Compound & Symmetry & Method & Remark & Result \\
\hline
Co$_3$Al$_3$Si & R$\bar{3}$m & PBEsol+SOC & - & magnetic moment 0.73 μB per formula unit \\
TaSiN$_3$ & C2/m & DFT-r2SCAN & - & net magnetic moment per formula unit 0.00 μB \\
SmAuSn & P63mc & r2SCAN+D3(BJ) & other calculations of this phase find no net moment & net magnetic moment per formula unit 5.48 μB \\
CuRuO$_3$ & P1 & DFT-r2SCAN & - & net moment per formula unit 0.01 μB \\
Mn$_3$Ta$_2$Se$_8$ & Pbam & DFT-r2SCAN & - & magnetic moment per formula unit 9.00 μB \\
TiRh & P4/mmm & r2SCAN+rVV10 & the magnetic order is undecided & total spin moment per formula unit 0.00 μB \\
LiPdIn2 & Fm-3m & DFT-r2SCAN & - & net magnetic moment 0.00 μB/formula unit \\
Nb$_2$BN & Cmcm & DFT-r2SCAN & - & total spin moment 0.00 μB per formula unit \\